Compound, Symmetry, System, Theory, Remark, Formation energy for E_F in the middle of the band gap [eV]
cubic Se₄Tl₃V, #217, "Fe incorporated on the vanadium sublattice, at the defect's most favorable μ limit", r2SCAN+rVV10 with HSE06 band edges, further charges may be stable, 0.83